Computed values

the Sr-Ir-Pt-Ga compound SrIrPtGa2 (space group P4/nmm, #129) was studied in r²SCAN, where its volume of the conventional unit cell (10 atoms) equals 193.7 Å³.

Within SevenNet-0 (machine-learned potential), MgTa2O6 (space group P42/mnm) is found to have a volume of the conventional unit cell of 211.2 Å³ and a number of formula units Z of 2.

Within r²SCAN, the V-Pd-Ag compound VPd2Ag (space group Fmmm, #69) is found to have a volume of the conventional unit cell of 243.5 Å³ and a number of formula units Z of 4.

Ba4N2HBr (space group R-3m, #166) was studied in PET-OMat-S (machine-learned potential), where its volume of the conventional unit cell (hexagonal axes) equals 659.9 Å³ and its number of formula units Z equals 3.

Within PET-OMAD-S (machine-learned potential), rhombohedral CsGeI3 is found to have a volume of the conventional unit cell (hexagonal axes) of 609.6 Å³, a number of atoms in the cell of 15 and a volume per atom of 40.64 Å³.

Cs4CI3 (space group Cmmm) was studied in r²SCAN, where its volume of the conventional unit cell (32 atoms) equals 1555 Å³ and its volume per atom equals 48.58 Å³.

BeTl2GeTe4 (space group Fmm2) was studied in PET-OMat-S (machine-learned potential), where its volume of the conventional unit cell (Z = 12) equals 2953 Å³.

Within PBEsol, the strontium lead telluride SrPbTe2 (space group R-3m, #166) is found to have a volume of the conventional unit cell (hexagonal axes, Z = 3) of 419.4 Å³.

Ru4CSi3 (space group R3, #146) was studied in MACE-MPA-0 (machine-learned potential), where its volume of the conventional unit cell (hexagonal axes) equals 304.8 Å³ and its number of atoms in the cell equals 24.

the La-Cu-Hg compound LaCuHg2 (space group Cmcm, #63) was studied in PBEsol, where its volume of the conventional unit cell equals 361.1 Å³ and its number of atoms in the cell equals 16.

the molybdenum boride Mo2B (space group P-31m, #162) was studied in PBEsol, where its volume of the conventional unit cell equals 115.5 Å³ and its number of atoms in the cell equals 9.

Within PBEsol, K3NaBr4 (space group Pm-3m) is found to have a volume of the conventional unit cell of 266.1 Å³, a number of formula units Z of 1 and a volume per atom of 33.26 Å³.

monoclinic CoSb2 was studied in r²SCAN, where its volume of the conventional unit cell (12 atoms) equals 240.8 Å³.

Mg2HgZnTe4 (space group P3m1) was studied in WC, where its volume of the conventional unit cell equals 258.3 Å³ and its number of atoms in the cell equals 8.

Cs4AgAuPAs (space group Cm, #8) was studied in MS1, where its volume of the conventional unit cell equals 592.9 Å³ and its number of formula units Z equals 2.

Within r²SCAN, BeP2O4F4 (space group C2/c, #15) is found to have a volume of the conventional unit cell of 590.5 Å³, a number of atoms in the cell of 44 and a volume per atom of 13.42 Å³.

Within r²SCAN, the lithium strontium manganese nitride LiSr2MnN4 (space group Cmc2_1, #36) is found to have a volume of the conventional unit cell of 442.2 Å³, a number of atoms in the cell of 32 and a volume per atom of 13.82 Å³.

Within PBEsol, the ruthenium cobalt nickel silicide RuCoNiSi6 (space group Imm2, #44) is found to have a volume of the conventional unit cell of 242.0 Å³ and a number of formula units Z of 2.

Cd2HgZnTe2SeS (space group Pmm2, #25) was studied in PBEsol, where its volume of the conventional unit cell equals 228.6 Å³, its number of atoms in the cell equals 8 and its volume per atom equals 28.57 Å³.

Within MACE-MPA-0 (machine-learned potential), the hafnium tin oxide HfSn3O8 (space group C222, #21) is found to have a volume of the conventional unit cell of 338.7 Å³, a number of formula units Z of 2 and a volume per atom of 14.11 Å³.

Within PET-OMat-S (machine-learned potential), In2VF6 (space group C2/m) is found to have a volume of the conventional unit cell of 340.4 Å³ and a number of atoms in the cell of 18.

Within r²SCAN, the praseodymium palladium antimonide Pr3Pd6Sb5 (space group Pmmn, #59) is found to have a volume of the conventional unit cell (Z = 2) of 617.7 Å³.

Within r²SCAN, KLu(SO4)2 (space group R-3) is found to have a volume of the conventional unit cell (hexagonal axes) of 509.8 Å³ and a number of formula units Z of 3.

Within PET-OMAD-S (machine-learned potential), the molybdenum tungsten oxide MoWO5 (space group Cmcm, #63) is found to have a volume of the conventional unit cell of 489.8 Å³ and a number of formula units Z of 4.

Within AM05, the tantalum palladium phosphide TaPd2P2 (space group P-3m1, #164) is found to have a volume of the conventional unit cell of 76.56 Å³, a number of formula units Z of 1 and a volume per atom of 15.31 Å³.

BaS3 (space group P21212) was studied in r²SCAN+rVV10, where its volume of the conventional unit cell equals 424.3 Å³ and its number of atoms in the cell equals 16.

Within PBEsol+U, LuInV2O8 (space group I-4m2) is found to have a volume of the conventional unit cell (24 atoms) of 303.0 Å³.

Within r²SCAN, the Ba-Hg-Ga compound Ba2Hg3Ga (space group Pmm2, #25) is found to have a volume of the conventional unit cell of 187.1 Å³ and a number of formula units Z of 1.

Within PBE, the chromium manganese selenide CrMnSe2 (space group P-3m1, #164) (remark: not the ground state) is found to have a volume of the conventional unit cell of 73.86 Å³ and a number of atoms in the cell of 4.

Within MACE-MPA-0+D3(BJ) (machine-learned potential), Na2TeO3 (space group P321, #150) is found to have a volume of the conventional unit cell (12 atoms) of 179.8 Å³ and a volume per atom of 14.98 Å³.

the calcium zirconium silicide CaZrSi2 (space group Amm2, #38) was studied in r²SCAN, where its volume of the conventional unit cell equals 160.4 Å³ and its number of atoms in the cell equals 8.

the Cr-W-Os compound CrWOs6 (space group P-3m1, #164) was studied in SG4, where its volume of the conventional unit cell equals 221.4 Å³, its number of formula units Z equals 2 and its volume per atom equals 13.84 Å³.